| compound | space group | method | electron effective mass along an axis tilted 5 degrees from [10−1] [m₀] | effective electron mass in the b direction [m₀] | me* at 29° from the ab-plane normal [m₀] |
|---|---|---|---|---|---|
| Tl2MgF8 | C2/m | r²SCAN | 0.46 | 0.48 | 0.54 |